Calculated properties

ZnIn$_{6}$Al$_{2}$SnN$_{10}$ (space group P1) by r2SCAN → volume of the unit cell (Z = 1) 279.6 Å³, volume per atom 13.98 Å³
Sc$_{3}$Sb$_{2}$Se (space group P-3m1) by SCAN → cell volume V 141.3 Å³, number of atoms in the cell 6